Simulation summary

ZrGeSb (space group P4/nmm) by r2SCAN meta-GGA -> electrical resistivity at 300 K 23.0 uOhm cm
Zr₂InC MAX phase by r2SCAN meta-GGA -> electrical resistivity at 300 K 15.2 uOhm cm
Ta1 W3 (space group Immm) by PBEsol+SOC -> electrical resistivity at 300 K 4.5 uOhm cm
Ba2ZnOsO6 (space group Fm-3m) by DFT (PBEsol) -> electrical resistivity at 300 K 140.0 uOhm cm
YTaB4 (space group P6/mmm) by PBEsol+SOC -> electrical resistivity at 300 K 8.5 uOhm cm
C1 Nb1 Ru1 Zr1 (space group P6₃mc) by DFT (PBEsol) -> electrical resistivity at 300 K 62.2 uOhm cm
TaO (space group Pm-3m) by PBEsol+SOC -> electrical resistivity at 300 K 19.0 uOhm cm
Pd8In2Se (space group P4/mmm) by r2SCAN meta-GGA -> electrical resistivity at 300 K 25.0 uOhm cm